Q: What does r2SCAN with spin–orbit coupling give for PtAu$_2$F$_6$ (No. 14) (remark: The undoped crystal's own electrons and holes change the coefficient by 10 μV/K or more up to 10¹⁹ per cm³ at 600 K and up to 10²⁰ at 900 K, and the second set's often at heavier doping and lower temperature too. Those values hang on the gap, and on giving electrons and holes the same relaxation time. r2SCAN usually makes a gap too narrow. HSE06 gives these bands a gap of 1.52 eV)?
A: The S (undoped, τ ∝ 1/DOS, 300 K) is -22 μV/K, the S (undoped, τ ∝ 1/DOS, 600 K) is -36 μV/K and the S (undoped, τ ∝ 1/DOS, 900 K) is 54 μV/K.

Q: What does HSE06 with spin–orbit coupling give for Ag2SiTe3 (Cc)?
A: The S (undoped, τ ∝ 1/DOS, 600 K) is -752 μV/K and the S (undoped, τ ∝ 1/DOS, 900 K) is -496 μV/K.

Task: estimate the r2SCAN with spin–orbit coupling result for NdIrSi$_3$ (No. 107) (remark: The undoped crystal's own electrons and holes change the coefficient by 10 μV/K or more up to 10²¹ per cm³ at 300 K, up to 10²¹ at 600 K and up to 10²¹ at 900 K, and the second set's often at heavier doping and lower temperature too. Those values hang on the overlap, and on giving electrons and holes the same relaxation time. In the DFT code and without spin-orbit coupling, HSE06 gives these bands no gap).
Answer: S (undoped, τ ∝ 1/DOS, 300 K) 5 μV/K, S (undoped, τ ∝ 1/DOS, 600 K) 11 μV/K and S (undoped, τ ∝ 1/DOS, 900 K) 15 μV/K

Task: estimate the r2SCAN with spin–orbit coupling result for Cs2PdAs2 (Cmcm) (remark: The undoped crystal's own electrons and holes change the coefficient by 10 μV/K or more up to 10¹⁹ per cm³ at 900 K, and the second set's often at heavier doping and lower temperature too. Those values hang on the gap, and on giving electrons and holes the same relaxation time. r2SCAN usually makes a gap too narrow. HSE06 gives these bands a gap of 1.40 eV).
Answer: S (undoped, τ ∝ 1/DOS, 600 K) -456 μV/K and S (undoped, τ ∝ 1/DOS, 900 K) -356 μV/K

Task: estimate the r2SCAN with spin–orbit coupling result for eta-Ta2N3 (Pnma) (remark: The undoped crystal's own electrons and holes change the coefficient by 10 μV/K or more up to 10²¹ per cm³ at 300 K, up to 10²¹ at 600 K and up to 10²¹ at 900 K, and the second set's often at heavier doping and lower temperature too. Those values hang on the overlap, and on giving electrons and holes the same relaxation time. r2SCAN can close a real gap. HSE06 gives these bands no gap).
Answer: S (undoped, τ ∝ 1/DOS, 300 K) 13 μV/K, S (undoped, τ ∝ 1/DOS, 600 K) 26 μV/K and S (undoped, τ ∝ 1/DOS, 900 K) 40 μV/K

Q: What does r2SCAN with spin–orbit coupling give for stannite Ag2CdGeSe4 (I-42m) (remark: The undoped crystal's own electrons and holes change the coefficient by 10 μV/K or more up to 10¹⁹ per cm³ at 600 K and up to 10²⁰ at 900 K, and the second set's often at heavier doping and lower temperature too. Those values, of which some even have their sign reversed, hang on the gap, and on giving electrons and holes the same relaxation time. r2SCAN usually makes a gap too narrow. HSE06 gives these bands a gap of 0.81 eV)?
A: The S (undoped, τ ∝ 1/DOS, 300 K) is -421 μV/K, the S (undoped, τ ∝ 1/DOS, 600 K) is -195 μV/K and the S (undoped, τ ∝ 1/DOS, 900 K) is -124 μV/K.

Q: What does HSE06 with spin–orbit coupling give for antiperovskite Ba$_3$SnO?
A: The S (undoped, τ ∝ 1/DOS, 300 K) is -6 μV/K, the S (undoped, τ ∝ 1/DOS, 600 K) is 54 μV/K and the S (undoped, τ ∝ 1/DOS, 900 K) is 54 μV/K.

Task: estimate the HSE06 with spin–orbit coupling result for Ag$_9$GaS$_6$ (No. 1).
Answer: S (undoped, τ ∝ 1/DOS, 600 K) -721 μV/K and S (undoped, τ ∝ 1/DOS, 900 K) -467 μV/K

Task: estimate the r2SCAN with spin–orbit coupling result for HgZnS2 (Cm) (remark: The undoped crystal's own electrons and holes change the coefficient by 10 μV/K or more up to 10¹⁸ per cm³ at 900 K, and the second set's often at heavier doping and lower temperature too. Those values hang on the gap, and on giving electrons and holes the same relaxation time. r2SCAN usually makes a gap too narrow. HSE06 gives these bands a gap of 1.52 eV).
Answer: S (undoped, τ ∝ 1/DOS, 600 K) -740 μV/K and S (undoped, τ ∝ 1/DOS, 900 K) -486 μV/K

Q: What does r2SCAN with spin–orbit coupling give for ordered Ga$_{0.2}$Al$_{0.8}$P (No. 44)?
A: The S (undoped, τ ∝ 1/DOS, 900 K) is -774 μV/K.

Q: What does HSE06 with spin–orbit coupling give for tetragonal CsAuI$_3$ perovskite?
A: The S (undoped, τ ∝ 1/DOS, 600 K) is -46 μV/K and the S (undoped, τ ∝ 1/DOS, 900 K) is -81 μV/K.

Q: What does r2SCAN with spin–orbit coupling give for ordered HgTe$_{0.8}$Se$_{0.2}$ (No. 160) (remark: The undoped crystal's own electrons and holes change the coefficient by 10 μV/K or more up to 10¹⁹ per cm³ at 300 K, up to 10²⁰ at 600 K and up to 10²⁰ at 900 K, and the second set's often at heavier doping and lower temperature too. Those values, of which some even have their sign reversed, hang on the overlap, and on giving electrons and holes the same relaxation time. r2SCAN can close a real gap. HSE06 gives these bands no gap)?
A: The S (undoped, τ ∝ 1/DOS, 600 K) is -61 μV/K and the S (undoped, τ ∝ 1/DOS, 900 K) is -82 μV/K.